Y8PtS3 [P63mc] by r2SCAN+rVV10 → conventional cell volume (Z = 2) 647.5 Å³, volume per atom 26.98 Å³
L12 AuCu₃ by PET-MAD-S 1.6 (machine-learned potential) → unit cell volume (Z = 1) 52.48 Å³